DFT results

1. alpha-Rb2Al2O7B2: r2SCAN electron effective mass m* 0.51 m0